r2SCAN meta-GGA gives amorphous Co77Y23 (remark: a learned potential made the glass) a density ρ of 7.203 g/cc and a formation energy of 0.012 eV atom⁻¹.

r²SCAN+rVV10 predicts that monoclinic Sc2Br2Cl [C2/m] has an average QTAIM atomic volume of Sc of 15.8 Å³, an average QTAIM atomic volume of Br of 36.0 Å³ and an average QTAIM atomic volume of Cl of 28.7 Å³.

r2SCAN meta-GGA gives monoclinic WRaN3 [C2/m] an E above hull of 43 meV per atom, an E_coh of 5.47 eV atom⁻¹, a density ρ of 8.54 g/cc and a ΔHf (incl. SOC) of -0.695 eV atom⁻¹.

r2SCAN meta-GGA gives cubic AgCaSrSb [F-43m] (remark: without LO-TO splitting) a highest-frequency Γ mode without LO–TO splitting of 148 cm⁻¹.

In experiments on Sn (I41/amd), the band gap is 0 eV (a metal, no gap). HSE06 hybrid DFT predicts that beta-Sn has a calculated band gap of 0.00 eV.

r2SCAN meta-GGA predicts that hexagonal PtLaGe [P-6m2] has a volume-normalised absorption cross-section of a small spherical particle in water over 400–700 nm of 21 μm²/μm³ and a volume-normalised absorption cross-section of a small spherical particle in water over 700–1350 nm of 7.0 μm²/μm³.

r²SCAN with HSE06 band edges gives osmium on an AlGaSb2 (110) substrate (remark: this method failed a lab check: a barrier's change between two contacts on one III–V crystal; this method failed a lab check: a barrier's change between two nitrides or other such compounds on Si or Ge) an electron injection barrier of 0.159 eV and a hole injection barrier of 0.689 eV.

r²SCAN+rVV10 gives Cu5PdCl12 [P-1] a me* at 3° from [110] of 6.5 m_0.

DFT-LDA predicts that CoPdO2 delafossite has a DOS near EF (about ±0.2 eV) of 0.152 states/eV per atom and an avg. Fermi velocity vF of 5.578 10⁵ m/s.

HSE06 hybrid DFT predicts that Al on the S site in chalcopyrite AlAgS2 (remark: further charges may be stable) has a transition level (+3/+1) above Ev of 0.89 eV, a transition level (+3/+1) below Ec of 2.27 eV, a donor level (+1/0) above Ev of 1.76 eV, a donor level (+1/0) below Ec of 1.40 eV, an acceptor level (0/−1) above Ev of 2.16 eV and an acceptor level (0/−1) below Ec of 0.99 eV.

r2SCAN meta-GGA gives rhombohedral Ni17Sr2 [R-3m] a Drude plasma energy ħΩ_p of 3.40 eV, an rms Fermi velocity ⟨v_F²⟩^(1/2) of 2.45 ×10⁵ m/s, a ρλ of 13.8 ×10⁻¹⁶ Ω m², a smallest intraband plasma frequency of 3.28 eV, a largest principal plasma frequency of 3.64 eV and a product of bulk resistivity and mean free path (ρ0λ) along the optimal axis of 11.4 ×10⁻¹⁶ Ω m².

DD-r²SCANH with spin-orbit coupling predicts that tetragonal BiLaO2I2 [P4mm] has a calculated band gap of 2.30 eV.

HISS predicts that trigonal Ti2HfTe6 [P-31m] has a calculated band gap of 0.00 eV.

r²SCAN+rVV10 predicts that triclinic C13H8Br2INO [P-1] has a calculated direct gap Eg^dir of 2.18 eV and a calculated band-gap energy (incl. SOC) of 2.14 eV.

r²SCAN+rVV10 gives monoclinic NpSrNa2Te4 [P2/m] a cell volume per atom of 33.2 A^3/atom.

PET-OMAD-S+D3(BJ) (machine-learned potential) gives α-PbO2 [Pbcn] ([100] axis strained uniaxially by +0.5%) a lowest zone-center optical phonon frequency (negative if imaginary) of 68.21 cm⁻¹.